Compound, Space group, Functional, Remark, Result
In2PSb, P-4m2, PBEsol, without LO-TO splitting, top optical phonon 276 cm-1
ZrAl2, P6/mmm, PBEsol, -, volume 17.7 Å³/atom
Al2RaSe4, I422, r2SCAN, -, electronic permittivity by r2SCAN 4.68
MgPbSe2, R-3m, LDA, -, theoretical band gap 0.64 eV